Calculated properties

According to r2SCAN+rVV10, Cs3GaP2 in P21/c has a hull distance of 0.0 meV per atom, an atomization energy per atom of 2.68 eV per atom and a mass density of 3.97 g/cm^3.